- Na2Sr3ThS6 [C2/m, monoclinic]: r2SCAN+rVV10 calculated band gap 3.0 eV
- tetragonal barium ditelluride (112)/cubic germanium (110) heterostructure: r2SCAN+rVV10 with HSE06 band edges valence offset (film less substrate) -0.746 eV, conduction offset (film less substrate) -0.337 eV
- SrRuOsO6 [P312]: DFT (r2SCAN) electron density of states mass 3.7 m_e, effective density of conduction states at 300 K 1.8e+20 per cm³, distance to the next conduction band of its spin 0.14 eV, distance to the conduction bottom of the other spin 0.46 eV, hole mass 0.89 m_e, hole density of states mass 0.95 m_e
- Pb3CdSe4 [I4/mmm, tetragonal]: evGW@r2SCAN (remark: doubtful) extinction coefficient at 589 nm 1.027
- Bi4V2O11 [P-1, triclinic]: DFT (r2SCAN) strongest infrared line 717 cm-1, strongest infrared line's intensity 3714 km/mol, total infrared intensity 22118 km/mol, highest polar longitudinal frequency 955 cm-1
- Sc3WN4 [P2/c, monoclinic]: DFT (r2SCAN) formation energy -1.8 eV/atom
- Pd8AgSn2 [Immm]: DFT (r2SCAN) field gradient Vzz (Ag) 0.50 ×10²¹ V/m², field gradient's asymmetry (Ag) 0.36, field gradient Vzz (Sn) 2.12 ×10²¹ V/m², field gradient's asymmetry (Sn) 0.30
- Co2FeF6 [P42/mnm]: r2SCAN+U isochoric specific heat at 298 K 0.668 J/(g K)